## monoclinic TaTe$_{2}$(20$\bar{1}$) covered by cubic PtSn$_{2}$(110)
r2SCAN+rVV10 results
work of separation per unit area: 0.46 J m-2
shortest interfacial contact distance: 2.94 Å
contact potential difference (CPD): -0.60 eV

## AuZnKSe$_{2}$ in Cmme, no. 67
r2SCAN+rVV10 results
average Bader volume per K atom: 23.3 Å³
average Bader volume per Zn atom: 13.8 Å³
average Bader volume per Au atom: 26.9 Å³
average Bader volume per Se atom: 33.0 Å³

## P63/mmc Ti2InN(0001) on R-3m RbLaSe2(0001)
r2SCAN+rVV10 results
remark: this method failed a lab check: work of separation
work of separation per unit area: 0.273 J m-2

## BaSrZn₄P₄ in P-3m1, carriers: electrons
a model fitted to full electron-phonon transport (PBEsol, on bands fitted to HSE06's) results
optimal orientation-averaged n-type S²σ from a model fitted to full e-ph matrix elements: 13 μW/(cm K²)